Computed values

Formula; Space group; Case; Theory; Remark; Result
Mn5Fe3; Cmmm; -; DFT-r2SCAN; -; volume 12.7 Å3/atom
CaN2Cl2; C2/m; +1.6% isotropic strain within the (001) plane; r2SCAN+D3(BJ); without LO-TO splitting; top zone-centre optical mode 2410 1/cm